Calculations on P3221 SiO2(10-10) on C2/c Ta2O5(100) with r²SCAN+rVV10 yield a shortest film–substrate distance of 1.64 Å.
With DFT-r2SCAN, we obtain for Rb2C2O4 (space group Pbam) a mh* along b of 3.1 m0, an a-axis hole mass mh,a of 10 m0 and a c-axis hole mass mh,c of 15 m0.
Calculations on Sc2InO (space group R-3m) with DFT-PBEsol yield a C13 of 60.79 GPa, a C33 of 209.0 GPa, a C44 of 71.44 GPa, a VRH Poisson's ratio of 0.231, a polycrystalline longitudinal sound velocity of 6.027 km/s and an isotropic aggregate VS of 3.564 km/s.
With r²SCAN + spin-orbit coupling, we obtain for ScCoCuIn (space group F-43m) an orbital moment of Co for c-axis magnetisation of 0.065 Bohr magnetons and an orbital magnetic moment of cobalt with spins along the a axis of 0.066 Bohr magnetons.
With r²SCAN with HSE06 band edges, we obtain for Se vacancy in Cu2HgSiSe4 (space group Pmn21) (site 4b at 0.23 0.16 0.36, in the growth that favours it most) a formation energy E_f of the defect with charge +2 for a Fermi level at the top of the valence band of 1.07 eV, a formation energy E_f of the defect with charge +1 for a Fermi level at the top of the valence band of 1.82 eV, a formation energy E_f of the defect with charge 0 for a Fermi level at the top of the valence band of 1.14 eV, a formation energy E_f of the defect with charge -1 for a Fermi level at the top of the valence band of 2.26 eV and a formation energy E_f of the defect with charge -2 for a Fermi level at the top of the valence band of 3.72 eV.
With DFT-r2SCAN, we obtain for TiMn3Pt12 (space group P4/mmm) a mean net atomic charge of Ti from Bader analysis of 1.70 e, a mean net atomic charge of Mn from Bader analysis of 1.12 e and a mean net atomic charge of Pt from Bader analysis of -0.42 e.
With DFT-r2SCAN, we obtain for the RbPbIO6(10-12) surface (space group P6322) (terminated by O over O and 2 O) an energy of occupied surface states above the valence band maximum of 1.17 eV, an E_CBM − ESS (lowest unoccupied surface state) of 0.24 eV and a tensile surface stress τ averaged over in-plane directions of 0.1 N/m.
With AM05, we obtain for half-Heusler TiCoSb (space group F-43m) an electron band mass of 2.12 m0.
Calculations on LaAuOSe (space group Cmme) (at 300 K) with DFT-r2SCAN yield a median group speed of heat-carrying modes in the direction of poorest heat conduction of 1.5 km/s and a median relaxation time of heat-carrying phonons along the lowest-κ direction of 29 ps.
Calculations on Sr2NbMoO6 (space group P21/c) with DFT-r2SCAN yield a largest atom-resolved magnetic moment of 1.40 Bohr magnetons and a saturation magnetic polarisation Js of 0.00 T.
With r²SCAN+rVV10, we obtain for C5H3NO5 (space group C2/c) a mh* along b of 1.1 m0 and an effective mass of holes at 7° to the bc-plane normal of 3.9 m0.
Calculations on Sr4PBiSe (space group I4mm) with DFT-HSE06 yield an average volume per atom of 37.4 Å³/atom.